Computed values

Formula & Symmetry & Functional & Result \\
\hline
Au8Zn5Ga & I-4 & r²SCAN & energy above hull 87 meV/atom; cohesive energy 2.80 eV/atom; states at Fermi level 0.29 per eV per atom; unenhanced Sommerfeld coefficient 9.5 mJ/(mol K²); density 13.69 g/cm³; formation energy with spin-orbit coupling -0.121 eV/atom \\
WIr$_{8}$ & I4/mmm & r²SCAN & energy above hull 0.0 meV/atom; cohesive energy 7.39 eV/atom; states at Fermi level 0.66 per eV per atom; unenhanced Sommerfeld coefficient 14.04 mJ/(mol K²); density 22.14 g/cm³; formation energy with spin-orbit coupling -0.167 eV/atom \\
YbCrF$_{5}$ & C2/c & r²SCAN+U & energy above hull 0.0 meV/atom; states at Fermi level 0.82 per eV per atom; unenhanced Sommerfeld coefficient 13.44 mJ/(mol K²); density 5.19 g/cm³ \\
Ti$_{2}$Co$_{3}$ & I4/mmm & r²SCAN & energy above hull 14 meV/atom; cohesive energy 5.02 eV/atom; states at Fermi level 0.59 per eV per atom; unenhanced Sommerfeld coefficient 7.00 mJ/(mol K²); density 7.03 g/cm³ \\